First-principles data

Calculations on ZnTeO4 (Pbcn, No. 60) with r²SCAN yield a density of 6.25 g/cm³, an energy above competing phases of 35 meV/atom and a cohesive energy of 3.73 eV/atom.
Calculations on C28H18P6 (P-1, No. 2) with HSE06+D3 yield a density of 1.376 g/cm³, a mean distance to the nearest neighbour of 1.240 Å, a lattice constant a of 8.790 Å, a lattice constant b of 9.476 Å, a lattice constant c of 9.829 Å and a mean distance from the P site to its first shell of neighbours of 1.523 Å.
Calculations on melt-quenched amorphous 63ZrO2–23SiO2–14BaO (mol%) with r2SCAN+rVV10 (remark: a learned potential made the glass) yield a density of 4.752 g/cm³, a Young's modulus of 95.910 GPa, a mean coordination of the cations of 5.995, a mean bond length of 2.188 Å and a formation energy of -3.464 eV/atom.
Calculations on ZnFeAuSe3 (Pmn2_1, No. 31) with r2SCAN+rVV10 yield a density of 6.82 g/cm³ and a cohesive energy of 3.48 eV/atom.